Simulation summary

1. Ta3SBr7 [Cm]: HSE06 + SOC Seebeck coefficient S (undoped, DOS scattering, 900 K) -750 μV/K
2. SnAgHo [P6_3mc]: r2SCAN + SOC (remark: The undoped crystal's own electrons and holes change the coefficient by 10 μV/K or more up to 10²⁰ per cm³ at 300 K, up to 10²⁰ at 600 K and up to 10²¹ at 900 K, and the second set's often at heavier doping and lower temperature too. Those values, of which some even have their sign reversed, hang on the overlap, and on giving electrons and holes the same relaxation time. r2SCAN can close a real gap. In the DFT code and without spin-orbit coupling, HSE06 gives these bands no gap) Seebeck coefficient S (undoped, DOS scattering, 300 K) 7 μV/K, Seebeck coefficient S (undoped, DOS scattering, 600 K) 15 μV/K, Seebeck coefficient S (undoped, DOS scattering, 900 K) 17 μV/K
3. Ag3RbS2 [C2/m]: r2SCAN + SOC (remark: The undoped crystal's own electrons and holes change the coefficient by 10 μV/K or more up to 10¹⁸ per cm³ at 600 K and up to 10¹⁹ at 900 K, and the second set's often at heavier doping and lower temperature too. Those values, of which some even have their sign reversed, hang on the gap, and on giving electrons and holes the same relaxation time. r2SCAN usually makes a gap too narrow. HSE06 gives these bands a gap of 1.15 eV) Seebeck coefficient S (undoped, DOS scattering, 300 K) -956 μV/K, Seebeck coefficient S (undoped, DOS scattering, 600 K) -482 μV/K, Seebeck coefficient S (undoped, DOS scattering, 900 K) -323 μV/K
4. In2Ba3P4 [C2/c]: HSE06 + SOC Seebeck coefficient S (undoped, DOS scattering, 900 K) 647 μV/K
5. marcasite FeS2 [Pnnm]: r2SCAN + SOC (remark: The undoped crystal's own electrons and holes change the coefficient by 10 μV/K or more up to 10¹⁸ per cm³ at 900 K, and the second set's often at heavier doping and lower temperature too. Those values hang on the gap, and on giving electrons and holes the same relaxation time. r2SCAN usually makes a gap too narrow. HSE06 gives these bands a gap of 2.23 eV) Seebeck coefficient S (undoped, DOS scattering, 600 K) 478 μV/K, Seebeck coefficient S (undoped, DOS scattering, 900 K) 125 μV/K
6. AlGa2Te3 [C2/m]: r2SCAN + SOC Seebeck coefficient S (undoped, DOS scattering, 900 K) 218 μV/K
7. InIrLi2 [F-43m]: HSE06 + SOC Seebeck coefficient S (undoped, DOS scattering, 300 K) -7 μV/K, Seebeck coefficient S (undoped, DOS scattering, 600 K) -12 μV/K, Seebeck coefficient S (undoped, DOS scattering, 900 K) -16 μV/K
8. Ag2SrBaAs2 [P-3m1]: HSE06 + SOC Seebeck coefficient S (undoped, DOS scattering, 300 K) -569 μV/K, Seebeck coefficient S (undoped, DOS scattering, 900 K) 124 μV/K
9. BiAgBa2 [Fm-3m]: r2SCAN + SOC (remark: The undoped crystal's own electrons and holes change the coefficient by 10 μV/K or more up to 10¹⁸ per cm³ at 300 K, up to 10¹⁹ at 600 K and up to 10²⁰ at 900 K, and the second set's often at heavier doping and lower temperature too. Those values, of which some even have their sign reversed, hang on the gap, and on giving electrons and holes the same relaxation time. r2SCAN usually makes a gap too narrow. HSE06 gives these bands a gap of 0.23 eV) Seebeck coefficient S (undoped, DOS scattering, 300 K) -113 μV/K, Seebeck coefficient S (undoped, DOS scattering, 600 K) -69 μV/K, Seebeck coefficient S (undoped, DOS scattering, 900 K) -50 μV/K
10. ZnCaSi [P6_3/mmc]: HSE06 + SOC Seebeck coefficient S (undoped, DOS scattering, 300 K) 98 μV/K, Seebeck coefficient S (undoped, DOS scattering, 600 K) 83 μV/K, Seebeck coefficient S (undoped, DOS scattering, 900 K) 71 μV/K
11. Hf2Se3S [P-3m1]: r2SCAN + SOC (remark: The undoped crystal's own electrons and holes change the coefficient by 10 μV/K or more up to 10¹⁹ per cm³ at 900 K, and the second set's often at heavier doping and lower temperature too. Those values hang on the gap, and on giving electrons and holes the same relaxation time. r2SCAN usually makes a gap too narrow. HSE06 gives these bands a gap of 1.05 eV) Seebeck coefficient S (undoped, DOS scattering, 600 K) 244 μV/K, Seebeck coefficient S (undoped, DOS scattering, 900 K) 179 μV/K
12. TmP5 [P21/m]: hybrid DFT (HSE06) Seebeck coefficient S (undoped, DOS scattering, 600 K) -314 μV/K, Seebeck coefficient S (undoped, DOS scattering, 900 K) -302 μV/K
13. LuTlTe2 [R-3m]: HSE06 + SOC Seebeck coefficient S (undoped, DOS scattering, 600 K) 638 μV/K, Seebeck coefficient S (undoped, DOS scattering, 900 K) 420 μV/K
14. PdNi3TiZr2As4 [Pm]: HSE06 + SOC Seebeck coefficient S (undoped, DOS scattering, 300 K) 15 μV/K, Seebeck coefficient S (undoped, DOS scattering, 600 K) 12 μV/K, Seebeck coefficient S (undoped, DOS scattering, 900 K) 14 μV/K
15. SnAg2TeS2 [Cmc2_1]: HSE06 + SOC Seebeck coefficient S (undoped, DOS scattering, 600 K) -884 μV/K, Seebeck coefficient S (undoped, DOS scattering, 900 K) -584 μV/K
16. YSb3S6 [P21/m]: HSE06 + SOC Seebeck coefficient S (undoped, DOS scattering, 900 K) -546 μV/K
17. gamma-GeSe [P6_3mc]: r2SCAN + SOC (remark: The undoped crystal's own electrons and holes change the coefficient by 10 μV/K or more up to 10¹⁹ per cm³ at 300 K, up to 10²⁰ at 600 K and up to 10²⁰ at 900 K, and the second set's often at heavier doping and lower temperature too. Those values, of which some even have their sign reversed, hang on the gap, and on giving electrons and holes the same relaxation time. r2SCAN usually makes a gap too narrow. HSE06 gives these bands a gap of 0.21 eV) Seebeck coefficient S (undoped, DOS scattering, 600 K) 57 μV/K, Seebeck coefficient S (undoped, DOS scattering, 900 K) 63 μV/K
18. MgKSb [P4/nmm]: HSE06 + SOC Seebeck coefficient S (undoped, DOS scattering, 900 K) -788 μV/K
19. SmTlSe2 [R-3m]: r2SCAN + SOC Seebeck coefficient S (undoped, DOS scattering, 900 K) 737 μV/K
20. Tl2SiSe3 [P-1]: r2SCAN + SOC Seebeck coefficient S (undoped, DOS scattering, 900 K) -36 μV/K
21. NbLi2O3 [C2/m]: r2SCAN + SOC (remark: The undoped crystal's own electrons and holes change the coefficient by 10 μV/K or more up to 10¹⁸ per cm³ at 600 K and up to 10¹⁹ at 900 K, and the second set's often at heavier doping and lower temperature too. Those values hang on the gap, and on giving electrons and holes the same relaxation time. r2SCAN usually makes a gap too narrow. HSE06 gives these bands a gap of 1.64 eV) Seebeck coefficient S (undoped, DOS scattering, 600 K) 19 μV/K, Seebeck coefficient S (undoped, DOS scattering, 900 K) -15 μV/K
22. BaSe3 [P-42_1m]: HSE06 + SOC Seebeck coefficient S (undoped, DOS scattering, 900 K) -976 μV/K
23. PtBa2O3 [Immm]: r2SCAN + SOC (remark: The undoped crystal's own electrons and holes change the coefficient by 10 μV/K or more up to 10¹⁸ per cm³ at 300 K, up to 10²⁰ at 600 K and up to 10²⁰ at 900 K, and the second set's often at heavier doping and lower temperature too. Those values, of which some even have their sign reversed, hang on the gap, and on giving electrons and holes the same relaxation time. r2SCAN usually makes a gap too narrow. HSE06 gives these bands a gap of 1.71 eV) Seebeck coefficient S (undoped, DOS scattering, 300 K) -603 μV/K, Seebeck coefficient S (undoped, DOS scattering, 600 K) -360 μV/K, Seebeck coefficient S (undoped, DOS scattering, 900 K) -291 μV/K
24. SnMgN2 [Pna2_1]: r2SCAN + SOC Seebeck coefficient S (undoped, DOS scattering, 900 K) -862 μV/K